Computed values

Task: estimate the r2SCAN+rVV10 result for C10H8MnO6 (C2/c).
Answer: average spin moment per Mn atom including induced moments 5 Bohr magnetons

Q: What does DFT (PBEsol) give for MnP-type tungsten phosphide (Pnma, no. 62) (biaxially strained by +1.5% in the (001) plane)?
A: The minimum optical phonon frequency ω_min at the Γ point (imaginary modes negative) is 125.6 cm^-1.

Q: What does HSE06 hybrid DFT give for a hafnium–oxygen divacancy (v_{Hf}–v_{O}) in monoclinic hafnia (remark: the host may rearrange around v_Hf–v_O(0); the host may rearrange around v_Hf(-2))?
A: The association energy for (v_{Hf}-v_{O})× from v_{Hf}′′ + v_{O}•• (positive = bound) is 2.62 eV.

Q: What does HSE06 hybrid DFT give for ordered In0.5Ga0.25Al0.25As (I-42m, no. 121)?
A: The calculated band gap Eg is 1.06 eV.

Task: estimate the optB88-vdW result for NbRuAs (F-43m).
Answer: calculated Eg^dir 1.591 eV

Task: estimate the r2SCAN+rVV10 result for single-layer SnS2/RuO2(110).
Answer: unrelaxed W_sep 0.335 J m-2, vertical distance between the monolayer and the surface 2.396 Å, WF of the contact 5.509 eV and ΔE_vac on adding the sheet 0.069 eV

Task: estimate the r2SCAN meta-GGA result for Ba3 Mo3 O20 Re2 Tl2 (I41/a, no. 88).
Answer: incompressibility 43 GPa

Task: estimate the r2SCAN+U result for MgW2O6 (Pmn21).
Answer: Pugh's ratio B/G 1.72, speed of longitudinal sound waves 5.67 km s⁻¹, transverse acoustic velocity 3.24 km s⁻¹, Debye sound velocity vD 3.60 km s⁻¹, Debye temperature (ΘD) 474 K and glass limit of κ_lat 1.3 W/mK